Simulation summary

Formula; Space group; Method; Remark; Result
Cr5S3Cl4; Cm; r2SCAN+rVV10; -; "cell volume 452.2 Å³; number of atoms in the cell 24; volume per atom 18.84 Å³"
Na3POS3 (sodium trithiophosphate); No. 36; r²SCAN; -; "conventional cell volume 648.0 Å³; number of formula units Z 4"
Nb1 Si2 Zr1; No. 47; MACE-MPA-0 (machine-learned potential); -; "unit cell volume (Z = 1) 67.54 Å³; volume per atom 16.89 Å³"
La1 Rh1 Sn1; No. 189; PBE; -; "unit cell volume 212.1 Å³; number of atoms in the cell 9; volume per atom 23.57 Å³"
La3 N4 Zr2; No. 164; PET-OMAD-S (machine-learned potential); -; cell volume V (Z = 1) 153.5 Å³
Ca2TiSnO6; P4/mmm; PBEsol+U; -; "unit cell volume 124.0 Å³; number of atoms in the cell 10"
Hf1 S3 Se3 Zr2; No. 8; rev-vdW-DF2; -; "unit cell volume 427.3 Å³; number of formula units Z 2"
Sr2As2O2Te3; C2/m; HSE06; -; "cell volume 462.2 Å³; number of formula units Z 2"
Al2 C4 Mo3 Ti3; No. 164; r²SCAN; -; "volume of the unit cell 150.2 Å³; number of atoms in the cell 12"
Al1 Fe1 Ru2; No. 225; r²SCAN; not the ground state; "unit cell volume (16 atoms) 209.3 Å³; volume per atom 13.08 Å³"
Fe2 La2 Mn1 Rh1 Si4; No. 21; r²SCAN; doubtful: the cell isn't fully relaxed; "unit cell volume 350.2 Å³; number of atoms in the cell 20; volume per atom 17.51 Å³"
Mn2 Na2 O1 Se2; No. 139; r²SCAN; -; unit cell volume (14 atoms) 257.5 Å³
Ba3 O4 Pd1; No. 139; PET-MAD-S 1.6 (machine-learned potential); -; volume of the unit cell (Z = 2) 289.2 Å³
Cd2HgS2Te; Cm; Stillinger-Weber (force field); -; "cell volume V 331.4 Å³; number of atoms in the cell 12"
Cd2 O1 Se1; No. 166; PBE; -; "volume of the unit cell (hexagonal axes) 219.9 Å³; number of atoms in the cell 12"
At1 Li2 Na3 O6; No. 12; r²SCAN; -; conventional cell volume (Z = 2) 270.0 Å³
Cu1 Pt2; No. 15; PBEsol; -; unit cell volume (Z = 4) 167.6 Å³
Eu2Re3B6; C2/c; PBE+U; -; "unit cell volume (Z = 4) 549.6 Å³; volume per atom 12.49 Å³"
Ba3 Ge2 Mg1; No. 72; SevenNet-0+D3(BJ) (machine-learned potential); -; "cell volume (Z = 4) 826.2 Å³; volume per atom 34.43 Å³"
ordered CsCuTe0.75Se0.25; No. 8; PET-OMAD-S (machine-learned potential); -; "unit cell volume (24 atoms) 937.6 Å³; volume per atom 39.07 Å³"
ordered Sc0.5In0.5N; No. 156; SevenNet-0 (machine-learned potential); -; "cell volume V (4 atoms) 61.07 Å³; volume per atom 15.27 Å³"
Br2 Cd1 Hg1 P2 Zn2; No. 25; PBEsol; -; "conventional cell volume 206.6 Å³; number of formula units Z 1; volume per atom 25.82 Å³"
MnRhAs6; C2/m; r²SCAN; -; "volume of the conventional unit cell 622.1 Å³; number of formula units Z 4"
Pd1 Pt1 Si2; No. 11; PBEsol; -; volume of the unit cell (8 atoms) 117.8 Å³
Ca2NiAg; Pmma; r²SCAN; -; "unit-cell volume 195.4 Å³; number of atoms in the cell 8"
Mg2SnSiAs4; I-4; PBEsol; -; "cell volume V (16 atoms) 405.9 Å³; volume per atom 25.37 Å³"
Ca1 Se2 Sn1; No. 123; PBEsol; -; cell volume (4 atoms) 103.8 Å³
As4 Hg1 Mg1 Pb2; No. 82; MACE-MPA-0+D3(BJ) (machine-learned potential); -; "cell volume 467.4 Å³; number of formula units Z 2"
Bi1 La1 Na2 Se4; No. 10; optB88-vdW; -; "cell volume V 225.0 Å³; number of atoms in the cell 8"
Cs2SiF6 (cesium silicofluoride); No. 225; PBE; -; "unit cell volume (36 atoms) 725.3 Å³; volume per atom 20.15 Å³"
Cd1 F9 K3 Mg2; No. 164; r²SCAN; -; cell volume V (15 atoms) 208.2 Å³
MgSO4; Cmcm; r²SCAN; -; volume of the unit cell (Z = 4) 261.7 Å³